* orthorhombic Pr$_3$TaO$_7$ (Cmcm): r2SCAN volume of the unit cell 645.9 Å³, number of atoms in the cell 44, volume per atom 14.68 Å³
* BaSrPdGa (R3m): HSE06 volume of the conventional unit cell (hexagonal axes) 445.4 Å³, number of formula units Z 3
* triclinic Sr$_2$Ca$_3$V$_3$O$_{13}$ (P1): r2SCAN+rVV10 conventional cell volume 582.1 Å³, number of formula units Z 2
* tetragonal SnAuAgIn (I$\bar{4}$m2): PBEsol cell volume (Z = 2) 162.7 Å³, volume per atom 20.33 Å³